Calculated properties

tetragonal Sr<sub>2</sub>NbTiO<sub>6</sub> (P4/mmm)
functional: DFT (PBEsol)
unit-cell volume (10 atoms): 124.1 Å³

monoclinic HfZr<sub>2</sub>Ti<sub>6</sub>CN<sub>2</sub> (Cm)
functional: DFT (r2SCAN)
unit-cell volume (24 atoms): 366.7 Å³
volume per atom: 15.28 Å³